{"compound": "orthorhombic Sn", "space_group": "#64", "method": "SevenNet-0 (machine-learned potential)", "unit cell volume [Å³]": 452.0, "number of atoms in the cell": 16}
{"compound": "orthorhombic SnZrS3", "space_group": "#62", "method": "PET-MAD-S 1.6 (machine-learned potential)", "volume of the unit cell [Å³]": 503.2, "number of atoms in the cell": 20}